Calculated properties

Calculations on YScO₂Se (P3m1) (temperature: 300, mass of: Sc, mass: 88.9) with Boltzmann equation in the hybrid HSE06, with Sc's mass set to 88.9 yield an average κ_L at 300 K (HSE06 BTE, one element's mass modified) of 6.22 W/m-K, a lattice thermal conductivity along the most conductive direction at 300 K from the Boltzmann transport equation (HSE06, atomic mass of one element changed) of 6.22 W/m-K, a smallest principal value of the HSE06 BTE lattice thermal conductivity tensor at 300 K with the mass of one element artificially altered of 6.22 W/m-K, a phonon thermal conductivity anisotropy (highest/lowest direction) at 300 K from the Boltzmann equation in HSE06, with mass substitution on one element of 1.00, an isotopically pure κ_lat at 300 K (orientational average, phonon BTE, HSE06, mass substitution on one element) of 6.28 W/m-K and a mean frequency-normalised phonon broadening at 300 K from HSE06 Boltzmann transport with one element's atomic mass artificially changed of 2.86 %.